DFT results

* M-type terbium orthotantalate, substitutional magnesium on the terbium site: DD-RSH-CAM (remark: 4f levels left out) (3+/2+) CTL above the VBM 1.76 eV, (3+/2+) CTL below the CBM 5.21 eV, (2+/1-) CTL above the VBM 1.83 eV, (2+/1-) CTL below the CBM 5.14 eV
* monoclinic Sr3MgSi2O8 (tristrontium magnesium disilicate) (space group C2/c): r2SCAN shifted to the HSE06 gap static refractive index n(0) 1.72, ion-clamped dielectric constant 2.94, RI at 589 nm 1.73, long-wavelength birefringence 0.019, optical birefringence at 589 nm 0.019, constringence 65
* InGa2Sn2 (space group P4/mbm): r²SCAN occupation n_4p per Ga atom 1.9, barycentre of the filled part of the Ga 4p band referenced to the Fermi energy -4.00 eV, occupation n_5s per Sn atom 1.5, barycentre of the filled part of the Sn 5s band referenced to the Fermi energy -6.54 eV, occupation n_5p per Sn atom 2.2, barycentre of the filled part of the Sn 5p band referenced to the Fermi energy -3.50 eV
* tetragonal Cu2MgSiS4 (space group I-42m), +2.25% biaxial strain parallel to (001), zero out-of-plane strain: r²SCAN average nearest-neighbor distance 2.250 Å, distance from copper to the closest atom in its first coordination shell 2.337 Å, longest Cu bond length in the first coordination shell 2.337 Å
* orthorhombic Pd-Ni-Au-In compound PdNiAuIn (space group Pmmm), biaxial ε_∥ = -2%, (001) plane: HSE03 DOS near E_F (about ±0.2 eV) 0.197 states/eV per atom, E_strained − E_unstrained 8.387 meV/atom, mean biaxial stress (tension positive) -4.672 GPa
* Fe3O4 (space group Cmcm): r2SCAN+U largest sphere-integrated spin magnetisation 3.89 μB, total energy of the lowest non-AM ordering minus that of the lowest AM ordering -57 meV per magnetic atom [expt.: Fe3O4 (Fd-3m): ordered moment = 3.7 μB (powder, for Fe, 298 K, B (octahedral) site, room temperature uncertain)]
* monoclinic strontium selenide (SrSe2) (space group C2/c): HSE theoretical smallest valence-to-conduction band gap at the same k-point 1.543 eV
* monoclinic TiGeO4 (space group P2_1/c): r²SCAN O a-axis RMS displacement at 298 K 0.066 Å, root-mean-square displacement of oxygen atoms along b at 298 K 0.069 Å, r.m.s. amplitude of thermal vibration of O along the c-axis at T = 298 K 0.066 Å